{"formula": "Hf4NbC5", "sg": "I4/m", "xc": "r2SCAN", "unscreened Drude plasma energy [eV]": 4.71, "lowest volume plasmon energy E_p [eV]": 16.82, "α_s (opaque sample) [%]": 54, "daylight transmission at 10 nm thickness [%]": 33, "spectral width of the hyperbolic regime [eV]": 0.00, "average imaginary part of the interband relative permittivity (800–2500 nm)": 9.5}
{"formula": "KNa2O7Pu2", "sg": "No. 63", "xc": "r2SCAN", "effective density of states in the valence band at 300 K [cm^-3]": 2.6e+20, "separation of the two highest valence bands in the VBM spin channel [eV]": 0.00, "energy distance to the opposite-spin VBM [eV]": 1.15}
{"formula": "Au6Hf2Zr", "sg": "No. 12", "xc": "r2SCAN", "DOS(E_F) (with SOC) [per eV per atom]": 0.50}
{"formula": "Br6Fr2Po", "sg": "No. 225", "xc": "r2SCAN shifted to the HSE06 gap + SOC", "long-wavelength index of refraction": 2.17, "high-frequency relative permittivity": 4.73, "optical constant n at 589 nm": 2.45, "photon energy hν at the 1 per micron onset of direct absorption [eV]": 2.58, "theoretical absorption onset energy minus bandgap [eV]": 0.16, "photon energy hν at the 10 per micron onset of direct absorption [eV]": 2.68}
{"formula": "Ca3Dy2N6U", "sg": "No. 12", "xc": "r2SCAN", "average Bader charge of Ca [e]": 1.45, "average Bader charge of Dy [e]": 1.91, "average Bader charge of U [e]": 2.44, "average Bader charge of N [e]": -1.77}
{"formula": "NNbZr", "sg": "No. 129", "xc": "HSE06", "theoretical bandgap energy [eV]": 0.00}
{"formula": "AlFeNiV", "sg": "No. 216", "xc": "r2SCAN", "interband absorption edge [eV]": 0.45, "α_s (opaque sample) [%]": 42, "daylight transmission at 10 nm thickness [%]": 12, "average imaginary part of the interband relative permittivity (800–2500 nm)": 28}
{"formula": "AuCs3S2", "sg": "No. 167", "xc": "r2SCAN+rVV10", "shear modulus of elasticity [GPa]": 5.5, "Young modulus [GPa]": 15.0, "lateral contraction ratio ν": 0.37, "mass density [g cm⁻³]": 4.65, "bulk modulus under hydrostatic loading [GPa]": 19.4, "universal elastic anisotropy index": 0.20}
{"formula": "AgCaFSe", "sg": "No. 129", "xc": "r2SCAN", "E above hull [meV per atom]": 21, "atomization energy per atom [eV/atom]": 4.29, "mass density [g cm⁻³]": 5.56}
{"formula": "C8H12Li2N2O13", "sg": "P21/m", "case": "(010) surface, ending in 2 H over C2HO2", "xc": "r2SCAN+rVV10", "theoretical band gap at the surface [eV]": 2.53}
{"formula": "N2TaY", "sg": "No. 194", "xc": "r2SCAN", "product of resistivity and electron mean free path along the least favourable axis [×10⁻¹⁶ Ω m²]": 261}
{"formula": "Li2RhSi2", "sg": "R-3m", "xc": "r2SCAN", "ΔE_f [eV/atom]": -0.55}
{"formula": "HgBe5S3Se3", "sg": "P3m1", "xc": "evGW0@r2SCAN", "theoretical lowest direct bandgap [eV]": 2.623}
{"formula": "Ag2Pd(NO2)4", "sg": "P21/c", "case": "(010) surface, ending in Ag over O (out of NO2), O, NO (out of NO2), N, O and Pd, from the bulk band edges", "xc": "HSE06", "surface EA [eV]": 2.36}
{"formula": "A15 PtTi3", "xc": "r2SCAN", "imaginary part of the interband dielectric function at 0.5 eV": 65, "imaginary part of the interband dielectric function at 0.75 eV": 60, "imaginary part of the interband dielectric function at 1 eV": 46, "imaginary part of the interband dielectric function at 1.25 eV": 50, "imaginary part of the interband dielectric function at 1.5 eV": 43, "imaginary part of the interband dielectric function at 2 eV": 25}
{"formula": "Ni4Zn", "sg": "No. 87", "xc": "r2SCAN", "elastic modulus c16 [GPa]": -33.5}